| Crystal | Space group | Method | States at the Fermi level [per eV per atom] |
|---|---|---|---|
| PdCu2Au6 | C2/m | r²SCAN | 0.30 |
| CuAg2Zn | P4mm | r²SCAN | 0.26 |
| Sr8Ag2Al | Cm | r²SCAN | 0.71 |
| Cr3Mn2N | P41 | r²SCAN | 0.34 |
| LaYIr2P2O2 | P4mm | r²SCAN | 0.24 |
| ScAgGaSn | Pmmm | r²SCAN | 0.33 |
| La4BiSbN | Cmcm | r²SCAN+rVV10 | 0.46 |
| Sr4Ru6O18F | I23 | r²SCAN | 0.26 |